At the r2SCAN+D3(BJ) level, C5H11NO5 (Cc) (at 6 GPa) shows a calculated direct band gap of 5.255 eV.

At the HSE level, AlLa₂ (P4/mmm) shows an electronic density of states near the Fermi level (within about 0.2 eV) of 0.710 states/eV per atom.

At the r2SCAN+rVV10 with HSE06 band edges level, tetragonal InGaAs₂(100) [zincblende (110)] on top of tetragonal CdSnP₂(110) (remark: not checked against measurements) shows a valence band step from CdSnP₂ to InGaAs₂ of 0.46 eV and a conduction band step from CdSnP₂ to InGaAs₂ of -0.18 eV.

At the r²SCAN level, Ta₂Pd₃Se₈ (Pbam) shows a highest principal lattice thermal conductivity (LTC) at 300 K from an r2SCAN phonon BTE calculation of 20.13 W/mK.

At the r²SCAN level, Sn₅(PO₄)₆ (R-3) shows an average QTAIM atomic volume of Sn of 11.7 Å^3, an average QTAIM atomic volume of P of 2.7 Å^3 and an average QTAIM atomic volume of O of 15.8 Å^3.

According to r2SCAN+SOC, VMoMn₄ (C2) has a μ_orb of V (spins ∥ b) of -0.031 μ_B.

At the r2SCAN+rVV10 level, C₆H₄Cl₂O₂S (P2₁/c) shows a zz component of the S electric-field-gradient tensor in its principal axis system of 19.4 ×10²¹ V/m², a S-site field-gradient asymmetry parameter of 0.92, a magnitude of CQ(S) of 32.6 MHz and a highest nuclear quadrupole resonance frequency of sulfur of 18.5 MHz.

According to r²SCAN, Na₂Ca₃Si₃O₁₀ (C2/c) has an E_above_hull of 0.0 meV atom⁻¹, a cohesive energy Ec of 5.89 eV/atom and a D_calc of 2.89 g cm⁻³.